Simulation summary

Compound  Symmetry  Functional  Remark  Magnetic moment [μB/atom]
CdCo₂O₃  #156  HSE06  not the ground state  1.0
kesterite-type Cu₂ZnGeTe₄  -  HSE06+D3  -  0.0
AgV₄S₈  #216  r2SCAN  -  0.4
Na₂Cu₂HfS₄  #12  HSE06  -  0.0
K₃VO₄  #121  r2SCAN  -  0.0
Ni12Cu2Al13Ge2  P4/m  r2SCAN  -  0.0
IrOsSbTeS₂  #4  r2SCAN+rVV10  -  0.0
ordered Hf₀.₅Ti₀.₅Ga  #123  r2SCAN  -  0.0
Lu5Co4Ge10  P4/mbm  r2SCAN  -  0.0
MnFe₂  #63  r2SCAN  the magnetic order is undecided  3.1
CaMn₂SbO₄  #15  r2SCAN+U  -  0.0
ScTa₄Ru₅  #123  r2SCAN  -  0.1
K₂Ce₂HfS₆  #12  r2SCAN+rVV10  -  0.2
Ba2Be2O3Te  R32  HSE06  -  0.0
Ba₂CuPuO₆  #87  r2SCAN  -  0.0
Cu₃Mo₂O₈(OH)₂  #2  r2SCAN+U  the magnetic order is undecided  0.2